We ran r2SCAN+rVV10 on amorphous As28In12Se60 (remark: a learned potential made the glass; this method failed its lab check; its conductivities tend to be low) and found that its diffuson thermal conductivity (Allen-Feldman) at 300 K is 0.165 W m⁻¹ K⁻¹ and its thermal diffusivity coefficient at 300 K is 0.119 mm²/s.